Simulation summary

C30H18N6 (P-1) by r2SCAN+rVV10 shifted to the HSE06 gap => refractive index at long wavelengths 1.92, electronic permittivity 3.70, refractive index at 589 nm 2.04, birefringence at long wavelengths 0.599, birefringence at 589 nm 0.743, Abbe number 8.1
Y6AuBi2 (P-62m) by r2SCAN+rVV10 => magnetisation 0.24 T, spin polarisation at Fermi level 34 %
CsPbAs (R3m) by TASK => hole mass (harmonic mean over directions) 0.558 m_e
Ca2P2Se6 (P21/c), at 300 K by r²SCAN => frequency below which heat is carried (50%) 31 cm-1, frequency below which heat is carried (90%) 97 cm-1
Ta2Nb (I4/mmm) by r²SCAN => field gradient Vzz (Ta) 0.10 ×10²¹ V/m², field gradient's asymmetry (Ta) 0.00, quadrupole coupling size (Ta) 7.76 MHz, highest NQR line (Ta) 1.66 MHz, field gradient Vzz (Nb) -0.21 ×10²¹ V/m², field gradient's asymmetry (Nb) 0.00
HfNbNi2 (R-3m), no spin by r²SCAN => density 10.92 g/cm³, cohesive energy 5.80 eV/atom, states at Fermi level 0.897 per eV per atom
CdSeO4 (cadmium selenate) (Pmn21), p-type carriers by r2SCAN + spin-orbit coupling => highest power factor over relaxation time (300 K) 25 ×10¹⁰ W/(m K² s), highest power factor over relaxation time (600 K) 37 ×10¹⁰ W/(m K² s), highest power factor over relaxation time (900 K) 40 ×10¹⁰ W/(m K² s)
Hf4TiW (Amm2) by PBEsol+SOC => density of states within about 0.2 eV of the Fermi level 1.264 states/eV per atom
K2MgSnO4 (I-4) by r²SCAN => energy above hull 48 meV/atom, cohesive energy 4.29 eV/atom, density 3.52 g/cm³, formation energy with spin-orbit coupling -2.029 eV/atom
V2Rh3Ir3 (P-6m2) by r²SCAN => interband ε2 (0.5 eV) 54, interband ε2 (0.75 eV) 47, interband ε2 (1 eV) 40, interband ε2 (1.25 eV) 47, interband ε2 (1.5 eV) 58, interband ε2 (2 eV) 60
Mg6IrBi2 (Immm) by r2SCAN+rVV10 => interband ε2 (0.5 eV) 46, interband ε2 (0.75 eV) 20, interband ε2 (1 eV) 10, interband ε2 (1.25 eV) 12, interband ε2 (1.5 eV) 12, interband ε2 (2 eV) 6.4
Cr(110) on Y2Si2O7(111) (thortveitite structure) by r2SCAN+rVV10 (remark: the interface didn't stay intact; this method failed a lab check: a work of adhesion's change between two substrates) => work of separation 1.72 J/m², work of adhesion (at most twice the metal's surface energy) 1.72 J/m², contact angle 117 degrees
V3Mn8In (P3m1) by r²SCAN => field gradient Vzz (In) -3.60 ×10²¹ V/m², field gradient's asymmetry (In) 0.62, quadrupole coupling size (In) 67.3 MHz, highest NQR line (In) 10.9 MHz
BeCl2 (beryllium chloride) (P-4m2), temperature: 300 by Boltzmann equation in r2SCAN+rVV10 => mean lattice thermal conductivity at 300 K by the Boltzmann equation in r2SCAN 19.16 W/(m K), lattice thermal conductivity in its worst direction at 300 K by the Boltzmann equation in r2SCAN 1.34 W/(m K), ratio of the lattice thermal conductivity in r2SCAN with dispersion forces at 300 K in the best direction to that in the worst 20.9, mean width of the phonons, as a share of their frequency, in r2SCAN with dispersion forces at 300 K 1.1 %, share of the lattice thermal conductivity that is tunnelling between modes at 300 K by the Boltzmann equation in r2SCAN 1.00 %
Zr5RuAl4 (P4/mmm) by PBEsol+DMFT => calculated band gap 0.0 eV
C8H14O4 (P21/c) by r2SCAN + spin-orbit coupling => valence spin splitting 0.00 meV, valence spin splitting coefficient α 0.00 eV Å, conduction spin splitting 0.00 meV, conduction spin splitting coefficient α 0.00 eV Å